Calculated properties

Formula	Space group	Theory	Result	experimental value
tetragonal lanthanum aluminum oxide	I4/mcm	DFT (r2SCAN)	E_above_hull 0.0 meV per atom; cohesive energy of the solid 6.83 eV/atom; D$_{calc}$ 6.52 g/cm^3	LaAlO3 (pseudocubic perovskite, R-3c): density 6.51 g/cm³ (single crystal, 298 K)
rhombohedral TaHTe$_2$	R3m	r²SCAN+rVV10	E_above_hull 0.0 meV per atom; cohesive energy of the solid 4.40 eV/atom; D$_{calc}$ 8.80 g/cm^3; ΔH$_f$ (incl. SOC) -0.466 eV/atom	-
C12H20CoN6O8S2	C2/m	r²SCAN+rVV10	E_above_hull 340 meV per atom; cohesive energy of the solid 4.42 eV/atom; D$_{calc}$ 1.65 g/cm^3	-
BaPb3I8	R-3m	r²SCAN+rVV10	E_above_hull 42 meV per atom; cohesive energy of the solid 2.96 eV/atom; D$_{calc}$ 5.52 g/cm^3; ΔH$_f$ (incl. SOC) -0.960 eV/atom	-
monoclinic SnPb$_3$Sr$_2$Se$_6$	C2/m	r²SCAN+rVV10	E_above_hull 27 meV per atom; cohesive energy of the solid 3.93 eV/atom; D$_{calc}$ 6.58 g/cm^3; ΔH$_f$ (incl. SOC) -1.128 eV/atom	-
briartite (FeCu$_2$GeS$_4$)	-	DFT (r2SCAN)	E_above_hull 0.0 meV per atom; cohesive energy of the solid 3.99 eV/atom; D$_{calc}$ 4.33 g/cm^3	density 4.26 g/cm³ (tetragonal, X-ray density)
tetragonal FeClF	P4$_2$/mmc	r²SCAN+U	E_above_hull 0.0 meV per atom; D$_{calc}$ 3.59 g/cm^3	-
orthorhombic PtK$_2$Te$_2$	Immm	r²SCAN+rVV10	E_above_hull 0.0 meV per atom; cohesive energy of the solid 3.53 eV/atom; D$_{calc}$ 5.53 g/cm^3; ΔH$_f$ (incl. SOC) -0.908 eV/atom	-
triclinic C$_{11}$H$_{11}$N$_3$S$_2$	P$\bar{1}$	r²SCAN+rVV10	E_above_hull 190 meV per atom; cohesive energy of the solid 4.88 eV/atom; D$_{calc}$ 1.51 g/cm^3	-
monoclinic TaCaNaS$_4$	P2$_1$/m	r²SCAN+rVV10	E_above_hull 47 meV per atom; cohesive energy of the solid 4.96 eV/atom; D$_{calc}$ 3.61 g/cm^3; ΔH$_f$ (incl. SOC) -1.533 eV/atom	-
orthorhombic BiNa$_5$Te$_4$	Immm	r²SCAN+rVV10	E_above_hull 82 meV per atom; cohesive energy of the solid 2.66 eV/atom; D$_{calc}$ 4.11 g/cm^3; ΔH$_f$ (incl. SOC) -0.810 eV/atom	-
monoclinic LiSnO$_5$As	C2/c	DFT (r2SCAN)	E_above_hull 13 meV per atom; cohesive energy of the solid 4.50 eV/atom; D$_{calc}$ 4.60 g/cm^3; ΔH$_f$ (incl. SOC) -1.757 eV/atom	-